The 99Ru Mössbauer spectrum of MgRuB (Cmcm) was studied in DFT-r2SCAN, where its isomer shift against Ru metal (Ru) equals -0.27 mm/s, its quadrupole coupling (Ru) equals -0.36 mm/s, its field gradient Vzz (Ru) equals -4.67 ×10²¹ V/m² and its field gradient's asymmetry (Ru) equals 0.06.
Within DFT-HSE06, hexagonal AlCe3S7Zn (P6_3) is found to have a calculated least direct gap of 3.34 eV.
Within G₀W₀@r2SCAN, with spin-orbit coupling where it matters, at 300 K, hexagonal B2Ba3O12Ti3 (P-62m) is found to have a density-of-states mass of the electrons by G0W0 of 2.16 mₑ.
tetragonal ScSnZr (I4mm) was studied in DFT-PBEsol, where its volume equals 21.7 Å³ per atom.
Within r2SCAN+U+rVV10, rhombohedral Cl8CsRbV2 (R-3) is found to have a quadrupole coupling size (Rb) of 2.50 MHz, a highest NQR line (Rb) of 1.25 MHz, a field gradient Vzz (V) of 0.177 ×10²¹ V/m², a field gradient's asymmetry (V) of 0.00, a quadrupole coupling size (V) of 0.223 MHz and a highest NQR line (V) of 0.048 MHz.
orthorhombic Ni6RhV (Amm2) was studied in DFT-r2SCAN, where its magnetisation equals 0.30 T and its spin polarisation at Fermi level equals -71 %.
Within DFT-r2SCAN, tetragonal Ba2CuPt4Sn3 (P-4m2) is found to have an electrons per atom (filled shells, Ba 5p) of 6.0, a band centre from the Fermi level (filled shells, Ba 5p) of -13.34 eV, an electrons per atom (filled shells, Pt 5d) of 9.2, a band centre from the Fermi level (filled shells, Pt 5d) of -3.14 eV, an electrons per atom (filled shells, Cu 3d) of 9.8 and a band centre from the Fermi level (filled shells, Cu 3d) of -2.17 eV.
monoclinic GeSc3Te2 (C2/c) was studied in DFT-r2SCAN, where its colour CIELAB (L*) equals 69, its colour CIELAB (a*) equals -1, its colour CIELAB (b*) equals 0.00 and its colour CIELAB (C*) equals 1.
Within r2SCAN with HSE06 band edges, zirconium incorporated on the yttrium sublattice in tetragonal NbO4Y (remark: further charges may be stable) is found to have a zero phonon line (hole capture at charge 0) of 4.37 eV, a relaxation energy (hole capture at charge 0) of 0.91 eV, a mean phonon energy (hole capture at charge 0) of 76 meV, a lower bound on the Huang Rhys factor (hole capture at charge 0) of 11.9, a classical barrier to nonradiative capture (hole capture at charge 0) of 3.29 eV and an emission peak if radiative (hole capture at charge 0) of 3.46 eV.
orthorhombic In5Mg6 (Cmmm) was studied in DFT-r2SCAN, where its resistivity times mean free path along worst axis equals 15.1 ×10⁻¹⁶ Ω m².
Within DFT-r2SCAN, VMn6Al5 (Immm) is found to have a mean Bader basin volume (V) of 11.9 Å³, a mean Bader basin volume (Mn) of 15.9 Å³ and a mean Bader basin volume (Al) of 12.1 Å³.
cubic RhTeY (F-43m) was studied in DFT-r2SCAN, where its mean electron effective mass equals 0.25 electron masses.
triclinic At2O15S4 (P1) was studied in r2SCAN+rVV10, where its formation energy equals -1.08 eV per atom.
Within DFT-r2SCAN, rhombohedral Al3B4DyO12 (R32) (at T = 300 K) is found to have a median free path (heat carriers) of 21 nm, a median speed (heat carriers) of 3.3 km/s and a median lifetime (heat carriers) of 5.9 ps.
monoclinic BaO6Sr5 (C2/m) was studied in DFT-HSE06, where its calculated least direct gap equals 4.44 eV and its calculated band gap with spin-orbit coupling equals 4.42 eV.
monoclinic MgO4Te (P2_1/c) was studied in DFT-r2SCAN, where its isochoric specific heat at 298 K equals 0.494 J/(g K).